Sc6Mg2Co [Amm2] by r²SCAN -> resistivity times mean free path along worst axis 47.4 ×10⁻¹⁶ Ω m², spin polarisation of current 20 %